Simulation summary

monoclinic Cu2Al2Se3S (C2), Cr at the Al position (Cr_Al) by the study of a defect in HSE06 (with r2SCAN's lattice and size correction) → donor ionisation energy EC − ED calculated with HSE06 2.43 eV, HSE06 defect acceptor level above the VBM 0.86 eV, deepest defect level from the nearest band edge (HSE06) 0.86 eV